Calculated properties

Formula & Space group & Case & Theory & Remark & Result \\
\hline
C12H8O4 & P-1 & - & r2SCAN+rVV10 & - & elastic constant (C44) 48.2 GPa; elastic constant (C55) 12.7 GPa; elastic constant (C66) 11.2 GPa; elastic constant (C14) -4.0 GPa; elastic constant (C15) 1.9 GPa; elastic constant (C16) -0.8 GPa \\
NiMgSrH$_4$ & P2$_1$3 & holes & r2SCAN with spin–orbit coupling & - & Seebeck coefficient at 900 K (doping 1e+18 per cm³) 840 μV/K; Seebeck coefficient at 900 K (doping 1e+19 per cm³) 642 μV/K; Seebeck coefficient at 900 K (doping 1e+20 per cm³) 444 μV/K; Seebeck coefficient at 900 K (doping 1e+21 per cm³) 245 μV/K \\
Al$_4$La & I4/mmm & - & r2SCAN & - & nearest neighbours (Al–Al) 2.57 Å; nearest neighbours (La–Al) 3.34 Å \\
MoWO$_4$ & Cmmm & - & PBEsol+U & without LO-TO splitting & highest zone-center phonon 729 cm⁻¹ \\
Zn$_4$AuCa$_5$ & P4/mmm & neutral vacant calcium site ($\mathrm{Va_{Ca}}$) (site 2 of 3), 40-atom supercell, referenced to the pure elements & r2SCAN & doubtful & formation energy 1.59 eV \\
Ru$_7$B$_3$ & P6$_3$mc & - & r2SCAN & - & shear modulus 117 GPa; Young's modulus 312 GPa \\
Ba$_3$Si$_4$P$_6$ & P2$_1$/m & carbon substitutional on phosphorus ($\mathrm{C_{P}}$), Wyck. 4f, x/a = 0.29, y/b = 0.0, z/c = 0.18 & r2SCAN with HSE06 band edges & - & zero phonon line (electron capture at charge 0) 0.75 eV; relaxation energy (electron capture at charge 0) 0.55 eV; mean phonon energy (electron capture at charge 0) 35 meV; lower bound on the Huang Rhys factor (electron capture at charge 0) 15.7; classical barrier to nonradiative capture (electron capture at charge 0) 0.02 eV \\
cubic Fe(110)/fcc Cu(110) junction, fit 4 & - & - & r2SCAN+rVV10 & - & work of separation 3.50 J/m²; shortest distance across 2.31 Å; contact potential 0.290 eV \\
Sr(AsF6)F & P-1 & (1-10) surface, ending in F over F and F, from the bulk band edges & r2SCAN & - & surface electron affinity 4.23 eV \\
MoZnBa$_2$O$_6$ & Fm-3m & - & LDA & - & volume 12.8 Å³ per atom \\
amorphous GeO2 & - & Ti on Ge's site & HSE06 & this method missed its lab check; a learned potential made the glass & standard deviation over sites of the vertical level above valence band (charge +1 to 0) 0.56 eV; standard deviation over sites of the vertical level above valence band (charge -1 to 0) 0.36 eV \\
Al$_2$Mg$_2$SrN$_4$ & P4/m & - & G0W0 from r2SCAN (with r2SCAN's spin-orbit coupling added) & - & theoretical least direct gap by G0W0 with spin-orbit coupling 4.63 eV; theoretical excess of the least direct gap over the band gap by G0W0 with spin-orbit coupling 0.29 eV \\
Rb4TeO5 & I4 & - & r2SCAN & - & density 4.47 g/cm³; energy above competing phases 15 meV/atom; cohesive energy 3.49 eV/atom \\
sapphire (aluminium oxide) & - & carbon–carbon complex ($\mathrm{C_{O}}$–$\mathrm{C_{O}}$) & PBE0 & C_O–C_O(+6) may not be converged; C_O–C_O(+4) may not be converged; the host may rearrange around C_O–C_O(+4); a level of C_O–C_O may be missing & transition level above valence band (+6/+4) 1.19 eV \\
AlSr$_3$N$_3$ & P6$_3$/m & - & HSE06 & - & theoretical band gap 1.37 eV \\
CaAl2P2 & P63/mmc & - & PBEsol, with HSE06's band energies & - & acoustic phonons' share of the electrons' resistance, to the nearest 5% 10 %; momentum relaxation time of electrons 31 fs; electron mobility from full matrix elements, along the best axis 200 cm²/(V s); size of the Seebeck coefficient with 10¹⁸ electrons per cm³, by that model 480 μV/K; electrons' density-of-states mass on HSE06's bands 1.42 mₑ; acoustic phonons' share of the holes' resistance, to the nearest 5% 5 % \\
LaRhPF & P4/nmm & - & r2SCAN & - & plasma frequency 1.74 eV; rms Fermi velocity 3.11 ×10⁵ m/s; resistivity times mean free path 55.6 ×10⁻¹⁶ Ω m²; lowest plasma frequency 0.90 eV; highest plasma frequency 2.03 eV; resistivity times mean free path along best axis 41.1 ×10⁻¹⁶ Ω m² \\
La2IrZn & P21/m & - & r2SCAN & - & unscreened plasma energy of free electrons 3.63 eV; least unscreened plasma energy over polarisations 3.13 eV; lowest plasmon 12.20 eV; plasmonic quality −ε1/ε2 at 633 nm 0.25; sunlight absorbed by an opaque piece 41 %; daylight through a 10 nm film 35 % \\
CdPt$_5$Sb & P4/mmm & - & r2SCAN & - & states at the Fermi level 0.37 per eV per atom \\
Ca$_5$Ge$_3$O$_{11}$ & P-1 & temperature: 300 K & r2SCAN & - & lattice thermal conductivity within one 100 nm grain (a) 1.9 W/(m K); lattice thermal conductivity within one 100 nm grain (b) 1.9 W/(m K); lattice thermal conductivity within one 100 nm grain (c) 1.4 W/(m K) \\
Cd$_3$Mg$_2$S$_3$Se$_2$ & Imm2 & (1 0 0) surface, 8.3 Å thick layer & HISS & - & surface electron affinity 3.62 eV \\
Co$_2$Zr$_4$Hf$_3$ & C2/m & - & r2SCAN & - & resistivity times mean free path along worst axis 32.8 ×10⁻¹⁶ Ω m² \\
KSnO$_5$P & Pna2$_1$ & barium substitutional on potassium ($\mathrm{Ba_{K}}$), 4a site (0.13, 0.78, 0.26), most favorable growth conditions for the defect & r2SCAN with HSE06 band edges & further charges may be stable & formation energy with Fermi level at valence band top (charge +1) -2.79 eV; formation energy with Fermi level at valence band top (charge -1) 6.65 eV \\
Cs5AcO4 & C2/m & - & r2SCAN+rVV10 & - & electron effective mass 0.45 electron masses \\
Cr$_2$MnZnO$_6$ & R3 & temperature: 600 K & r2SCAN+U & - & lattice thermal conductivity (a) 6.1 W/(m K); lattice thermal conductivity (b) 6.1 W/(m K); lattice thermal conductivity (c) 5.5 W/(m K) \\
Mn$_2$MgAg$_2$O$_6$ & R-3 & - & r2SCAN+U & - & energy above hull 42 meV/atom; density 5.85 g/cm³ \\
PdTlLiO$_4$ & Imma & - & r2SCAN & - & field gradient Vzz (Li) 0.149 ×10²¹ V/m²; field gradient's asymmetry (Li) 1; quadrupole coupling size (Li) 0.144 MHz; highest NQR line (Li) 0.083 MHz; field gradient Vzz (Tl) 22.1 ×10²¹ V/m²; field gradient's asymmetry (Tl) 0.93 \\
FeNi & P-6m2 & - & r2SCAN & - & absorption of a small sphere in water (400 to 700 nm) 13 μm²/μm³; absorption of a small sphere in water (700 to 1350 nm) 4.1 μm²/μm³ \\
ZrIBr$_2$ & Ama2 & - & r2SCAN+rVV10 & - & quadrupole coupling size (I) 267 MHz; highest NQR line (I) 71.0 MHz \\
Cd3AsBr3 & Pm & - & OFR2 & - & electron effective mass 0.16 electron masses \\
VRuB & P-62m & - & r2SCAN & - & unscreened plasma energy of free electrons 2.72 eV; least unscreened plasma energy over polarisations 2.12 eV; lowest plasmon 11.27 eV; sunlight absorbed by an opaque piece 43 %; daylight through a 10 nm film 11 %; width of hyperbolic range 0.00 eV \\
Zr$_2$La$_2$O$_5$S$_2$ & I4/mmm & - & r2SCAN & - & hole mass (in the ab plane) 0.53 m_e \\